Calculations on ScHTe in P6̄m2, No. 187 with r2SCAN meta-GGA yield a closest Sc–H contact distance of 2.19 Å and a closest Sc–Te contact distance of 2.97 Å.
With r2SCAN meta-GGA, we obtain for Ba₃Sr₂Ga₂ in C2/m, No. 12 a closest Sr–Ga contact distance of 3.28 Å and a closest Ba–Ga contact distance of 3.49 Å.
With r2SCAN meta-GGA, we obtain for BaTl₄ in C2/m, No. 12 a first-neighbor distance r(Tl–Tl) of 3.05 Å and a closest Ba–Tl contact distance of 3.65 Å.
Calculations on Bi3AlTe6 in Cmc21 with r²SCAN+rVV10 yield a closest Al–Te contact distance of 2.59 Å and a closest Bi–Te contact distance of 3.12 Å.